Calculated properties

When Y6As5F in C2/m is calculated with DFT (r2SCAN), the real part of the dielectric function at 633 nm is 8.8 and the imaginary dielectric function ε2(633 nm) is 3.6.
When BiGa2Pd8 in C2/m is calculated with DFT (r2SCAN), the real part of the dielectric function at 633 nm is -6.7 and the imaginary dielectric function ε2(633 nm) is 18.
We ran DFT (r2SCAN) on ScMg8Au6 in R-3 and found that its real part of the dielectric function at 633 nm is -2.5 and its imaginary dielectric function ε2(633 nm) is 20.
When Sn2Zn2Ca2Ba in R-3m is calculated with DFT (r2SCAN), the real part of the dielectric function at 633 nm is 14 and the imaginary dielectric function ε2(633 nm) is 25.
When TiTa2Sn in P4/mmm is calculated with DFT (r2SCAN), the real part of the dielectric function at 633 nm is 0.27 and the imaginary dielectric function ε2(633 nm) is 25.
We ran DFT (r2SCAN) on Sn2In3IrSc3 in P-62m and found that its real part of the dielectric function at 633 nm is 10 and its imaginary dielectric function ε2(633 nm) is 18.
When La6Ga5Al in Immm is calculated with DFT (r2SCAN), the real part of the dielectric function at 633 nm is -2.6 and the imaginary dielectric function ε2(633 nm) is 22.
When Zn3Ag9La in C2/m is calculated with DFT (r2SCAN), the real part of the dielectric function at 633 nm is -15 and the imaginary dielectric function ε2(633 nm) is 11.
When CaLaPdPt in Amm2 is calculated with DFT (r2SCAN), the real part of the dielectric function at 633 nm is 2.6 and the imaginary dielectric function ε2(633 nm) is 13.
When Co4Ba3Si16 in I4/mmm is calculated with DFT (r2SCAN), the real part of the dielectric function at 633 nm is 2.8 and the imaginary dielectric function ε2(633 nm) is 20.
We ran DFT (r2SCAN) on In5Hf6Sb in Cmmm and found that its real part of the dielectric function at 633 nm is 0.61 and its imaginary dielectric function ε2(633 nm) is 21.
We ran DFT (r2SCAN) on SnV4GeN2 in P-6m2 and found that its real part of the dielectric function at 633 nm is -1.2 and its imaginary dielectric function ε2(633 nm) is 16.
When Zn2Ni3Mo in P4/mmm is calculated with DFT (r2SCAN), the real part of the dielectric function at 633 nm is -7.0 and the imaginary dielectric function ε2(633 nm) is 24.
When Nb4GaSiC2 in P-6m2 is calculated with DFT (r2SCAN), the real part of the dielectric function at 633 nm is 3.7 and the imaginary dielectric function ε2(633 nm) is 22.
When MgInGaSn in F-43m is calculated with DFT (r2SCAN), the real part of the dielectric function at 633 nm is -47 and the imaginary dielectric function ε2(633 nm) is 19.
We ran DFT (r2SCAN) on Cu2TiP2 in P-3m1 and found that its real part of the dielectric function at 633 nm is 7.0 and its imaginary dielectric function ε2(633 nm) is 23.
When SnPd7Sb2Te2 in I4/mmm is calculated with DFT (r2SCAN), the real part of the dielectric function at 633 nm is -15 and the imaginary dielectric function ε2(633 nm) is 21.
When CaY2InO in P4/mmm is calculated with DFT (r2SCAN), the real part of the dielectric function at 633 nm is 2.4 and the imaginary dielectric function ε2(633 nm) is 22.
When Bi3In2Ca in C2/c is calculated with r2SCAN+rVV10, the real part of the dielectric function at 633 nm is -20 and the imaginary dielectric function ε2(633 nm) is 21.
When MnWV2 in F-43m is calculated with DFT (r2SCAN), the real part of the dielectric function at 633 nm is 3.9 and the imaginary dielectric function ε2(633 nm) is 41.
When TiPdZn in P63/mmc is calculated with DFT (r2SCAN), the real part of the dielectric function at 633 nm is -7.6 and the imaginary dielectric function ε2(633 nm) is 29.
When Ti8Cu3Ag in P4/mmm is calculated with DFT (r2SCAN), the real part of the dielectric function at 633 nm is -1.6 and the imaginary dielectric function ε2(633 nm) is 30.
When Mg5In2Ga2 in Cmce is calculated with DFT (r2SCAN), the real part of the dielectric function at 633 nm is -23 and the imaginary dielectric function ε2(633 nm) is 22.
When SnZrLi2Se4 in P2/m is calculated with DFT (r2SCAN), the real part of the dielectric function at 633 nm is 3.7 and the imaginary dielectric function ε2(633 nm) is 8.3.